Simulation summary

Nb4VC2N3 (Amm2) / r2SCAN+SOC / density of states N(E) averaged over approximately EF ± 0.4 eV 0.492 states/eV per atom
Au₂Ge (Fm3̄m) / r2SCAN / elastic stiffness coefficient c44 14.69 GPa / Poisson's ratio (Voigt–Reuss–Hill average) 0.444 / longitudinal acoustic velocity (polycrystalline average) 3.028 km s⁻¹ / S-wave velocity of the polycrystalline material 0.964 km s⁻¹ / θD^el 121.8 K
Mo₃NbSe₆Te₂ (P3m1), neutral Te vacancy defect (site 2 of 2), cell size N_atoms = 36 / HISS / density of states N(E) averaged over approximately EF ± 0.4 eV 0.216 states/eV per atom
RbBC (P63/mmc) / PET-OMAD-S (machine-learned potential) / enthalpy of formation 0.35 eV per atom
A15 GaV₃ / r2SCAN / λ_dip (reflectance) 670 nm / reflectance at the local minimum of the reflection spectrum 54 %
SrCaMg2Bi4 (I4mm) / r2SCAN+rVV10 / Sr-4d N(EF) per eV per Sr atom 0.29 / Ca-3d N(EF) per eV per Ca atom 0.28 / Bi-6s N(EF) per eV per Bi atom 0.010 / Bi-6p N(EF) per eV per Bi atom 0.28
RbCrC₂O₆ (R3̄) / r2SCAN+U / on-site magnetic moment m_Cr 2.47 Bohr magnetons
SnCuOF₇ (P1̄) / r2SCAN+rVV10 / atomic volume 12.8 A^3/atom